Within HSEsol, tetragonal Cr2LuSi2 (I4/mmm) is found to have a net magnetic moment of 0.00 μB per formula unit.

tetragonal TiYGe (I4/mmm) was studied in hybrid DFT (HSE06), where its magnetic moment equals 1.91 μB/formula unit.

orthorhombic Ga2EuSe4 (Fddd) was studied in vdW-DF2, where its magnetic moment equals 0.00 μB per formula unit.

hexagonal CuEr3SiS7 (P63) was studied in r2SCAN+rVV10 (remark: 4f moments left out), where its total magnetic moment equals 0.00 μB per formula unit.

orthorhombic CuPdCoFe (Pmmm) was studied in DFT (PBE) (remark: another spin order may be lower), where its magnetic moment per formula unit equals 4.97 μB.

Within r2SCAN+rVV10, hexagonal Sr4OCl6 (P63mc) is found to have a total spin moment of 0.00 μB per formula unit.

cubic Nb3Ta (Fm-3m) was studied in DFT (PBE), where its total spin moment equals 0.00 μB per formula unit.

Within DFT (r2SCAN), orthorhombic SiSe2 (Ibam) is found to have a total magnetic moment per formula unit of 0.00 μB.

Within r2SCAN+rVV10, triclinic CsSbS2O8 (P1) is found to have a total spin moment of 0.00 μB per formula unit.

tetragonal CuScRbN2 (P-4m2) was studied in DFT (PBEsol), where its total magnetic moment equals 0.4 μB/formula unit.

rhombohedral RuTiBa3O6 (R-3c) was studied in DFT (PBEsol), where its magnetic moment equals 0.00 μB per formula unit.

hexagonal VKCl3 (P63/mmc) was studied in r2SCAN+U, where its net magnetic moment equals 0.00 μB per formula unit.

monoclinic MnAsS4 (C2/m) was studied in rVV10, where its magnetic moment per formula unit equals 2.13 μB.

tetragonal SrRb2Cl4 (I4/mmm) was studied in r2SCAN+D3, where its net moment equals 0.00 μB/formula unit.

NaGdGa4 (P-6m2) was studied in DFT (r2SCAN), where its total spin moment per formula unit equals 0.00 μB.

Within r2SCAN+rVV10, LaHfSbO6 (P312) is found to have a magnetic moment per formula unit of 0.00 μB.

Within PBE0, triclinic ZrHf14AgO32 (P1) (remark: the magnetic order is undecided) is found to have a magnetic moment per formula unit of 1.00 μB.

triclinic OsCu2KBr8 (P-1) was studied in r2SCAN+U+rVV10, where its magnetic moment equals 0.00 μB/formula unit.

Within hybrid DFT (HSE06), orthorhombic GaAlCuO4 (Imma) (remark: another spin order may be lower) is found to have a magnetic moment per formula unit of 1.00 μB.

HoCo3Cu2 (P6/mmm) was studied in DFT (PBEsol) (remark: another spin order may be lower), where its total magnetic moment equals 7.55 μB/formula unit.

Within DFT (r2SCAN), Ca2HgZnS4 (I-4) is found to have a net magnetic moment of 0.00 μB per formula unit.

monoclinic ScCl3 (C2/m) was studied in r2SCAN+rVV10, where its net moment m per formula unit equals 0.00 μ_B.

Within optB86b-vdW+U, cubic SmN (Fm-3m) (remark: other calculations of this phase find no net moment) is found to have a total magnetic moment per formula unit of 5.00 μB.

Within r2SCAN+rVV10, orthorhombic Pb4CdCs2 (Imm2) is found to have a net moment m per formula unit of 0.00 μ_B.

Within DFT (r2SCAN), hexagonal Y5SrP2S4 (P63/mmc) is found to have a total magnetic moment of 0.00 μB per formula unit.

Zn8Ge4Si4BiP15 (P1) was studied in r2SCANh, where its magnetic moment equals 0.00 μB per formula unit.

Within DFT (r2SCAN), cubic Ta2MgN4 (Fd-3m) is found to have a net moment per formula unit of 0.00 μB.

Within r2SCAN+rVV10, orthorhombic ScGeSi (Cmcm) is found to have a total magnetic moment per formula unit of 0.00 μB.

Within DFT (r2SCAN), rhombohedral RhAuO2 (R-3m) is found to have a total magnetic moment of 0.00 μB per formula unit.

Sn4P2S (R-3m) was studied in r2SCAN+rVV10, where its magnetic moment equals 0.00 μB per formula unit.

Within DFT (PBEsol), monoclinic NiPdCoFe (Pm) (remark: another spin order may be lower) is found to have a total spin moment per formula unit of 5.36 μB.

triclinic OsCsHBr6 (P-1) was studied in r2SCAN+rVV10, where its magnetic moment equals 0.00 μB/formula unit.